{"formula": "triclinic Au5Sn", "sg": "No. 2", "xc": "DFT-r2SCAN", "R(450 nm) [%]": 58, "R(550 nm) [%]": 74, "R(633 nm) [%]": 78, "R(650 nm) [%]": 79}
{"formula": "monoclinic BaZn2(AsO4)2", "sg": "No. 14", "case": "substitutional silicon on the arsenic site, 4e (0.06, 0.09, 0.74)", "xc": "r2SCAN with HSE06 band edges", "remark": "further charges may be stable", "ZPL position for electron capture by a center of charge 0 [eV]": 3.12, "relaxation energy for electron capture in charge state 0 [eV]": 1.27, "mean phonon energy ħω for electron capture at q = 0 [meV]": 60, "lower bound to the Huang-Rhys S factor for electron capture at a centre in charge state 0": 21.1, "classical activation energy for non-radiative electron capture by a centre of charge 0 [eV]": 0.67, "PL peak position for radiative electron capture by the 0 charge state [eV]": 1.85}
{"formula": "AlTi3S6", "sg": "C2/c", "xc": "DFT-HSE06", "calculated electronic band gap [eV]": 1.03}
{"formula": "MgBe2F6", "sg": "P-31m", "xc": "DFT-PBEsol", "static dielectric constant": 11.6}